Task: estimate the HSE06 result for Sr3AlAs3 (space group Pnma, no. 62).
Answer: calculated band-gap energy 1.20 eV

Q: What does r²SCAN give for BaRhSi3 (space group I4mm, no. 107)?
A: The ρ × λ (worst axis) is 20.2 ×10⁻¹⁶ Ω m².

Q: What does PBEsol give for a neutral La monovacancy (V_{La}) (site 2 of 2) in La6P5S (space group C2/m, no. 12) (36-atom supercell, referenced to the pure elements)?
A: The E_form is 5.89 eV.

Q: What does r2SCAN with HSE06 band edges give for interstitial H in Ag2CdSiSe2S2 (space group C2)?
A: The (-/+) charge transition level above the VBM is 1.25 eV and the (-/+) charge transition level below the CBM is 0.47 eV.